First-principles data

HSE06 predicts that the carbon-fluorine pair (C_O–F_O) in monoclinic HfO2 (remark: C_O–F_O(+7) has rearranged away from the named sites; C_O–F_O(+7) may not be converged; the host may rearrange around C_O(+6); C_O(+6) may not be converged) has a binding energy Eb for Fermi level at the host's own trapped hole's level (isolated defects minus complex) of -1.20 eV.